{"compound": "HfO2", "space_group": "Pca21", "system": "vacancy of O next to interstitial H", "method": "PBE0", "remark": "the atom fills the vacancy", "Eb (> 0 is attractive) for (V_{O}–H_{i})^{•} from V_{O}^{×} + H_{i}^{•} [eV]": 2.70}
{"compound": "wurtzite AlN", "space_group": "P63mc", "system": "Ga on Al's site next to Ti on Al's site", "method": "hybrid DFT (HSE06)", "Eb (> 0 is attractive) for Fermi energy at the valence band edge [eV]": 0.02, "Eb (> 0 is attractive) for Fermi energy at mid-gap [eV]": 0.02, "Eb (> 0 is attractive) for Fermi energy at the conduction band edge [eV]": -0.03, "Eb (> 0 is attractive) for neutral defects [eV]": 0.00}
{"compound": "α-quartz SiO2", "space_group": "P3221", "system": "Zr on Si's site next to interstitial Cu", "method": "PBE0", "remark": "the host may rearrange around Zr_Si–Cu_i(-1); the host may rearrange around Cu_i(-1)", "Eb (> 0 is attractive) for (Zr_{Si}–Cu_{i})′ from Zr_{Si}^{×} + Cu_{i}′ [eV]": 0.95}
{"compound": "bixbyite In2O3", "space_group": "Ia-3", "system": "Ge on In's site next to Ge on In's site", "method": "hybrid DFT (HSE06)", "Eb (> 0 is attractive) for Fermi level at the host's own trapped hole's level [eV]": -0.50, "Eb (> 0 is attractive) for Fermi energy at mid-gap [eV]": -0.50, "Eb (> 0 is attractive) for Fermi energy at the conduction band edge [eV]": -0.50, "Eb (> 0 is attractive) for neutral defects [eV]": -0.50}
{"compound": "C-type Y2O3", "system": "(Al_{Y} + Hf_{Y}) complex", "method": "hybrid DFT (HSE06)", "Eb (> 0 is attractive) for (Al_{Y}–Hf_{Y})^{••} from Al_{Y}^{•} + Hf_{Y}^{•} [eV]": -0.02, "Eb (> 0 is attractive) for (Al_{Y}–Hf_{Y})^{•} from Al_{Y}^{×} + Hf_{Y}^{•} [eV]": 0.21, "Eb (> 0 is attractive) for (Al_{Y}–Hf_{Y})^{×} from Al_{Y}^{×} + Hf_{Y}^{×} [eV]": 0.36, "Eb (> 0 is attractive) for (Al_{Y}–Hf_{Y})′ from Al_{Y}′ + Hf_{Y}^{×} [eV]": 0.36}
{"compound": "InGaZnO4", "space_group": "P2/m", "system": "N on O's site next to Si on Ga's site, an ordered alloy", "method": "hybrid DFT (HSE06)", "Eb (> 0 is attractive) for Fermi energy at mid-gap [eV]": 0.02, "Eb (> 0 is attractive) for Fermi energy at the conduction band edge [eV]": 0.64, "Eb (> 0 is attractive) for neutral defects [eV]": 1.50}
{"compound": "wurtzite GaN", "space_group": "P63mc", "system": "(Sn_{Ga} + H_{i}) complex", "method": "hybrid DFT (HSE06)", "Eb (> 0 is attractive) for Fermi energy at the valence band edge [eV]": -0.49, "Eb (> 0 is attractive) for Fermi energy at mid-gap [eV]": -0.49, "Eb (> 0 is attractive) for Fermi energy at the conduction band edge [eV]": 0.98, "Eb (> 0 is attractive) for neutral defects [eV]": 1.71}
{"compound": "HfZrO4", "space_group": "Pc", "system": "Sc on Hf's site next to Y on Zr's site, an ordered alloy", "method": "PBE0", "remark": "the host may rearrange around Sc_Hf–Y_Zr(+2); the host may rearrange around Sc_Hf(+1); the host may rearrange around Y_Zr(+1)", "Eb (> 0 is attractive) for (Sc_{Hf}–Y_{Zr})^{••} from Sc_{Hf}^{•} + Y_{Zr}^{•} [eV]": 0.91}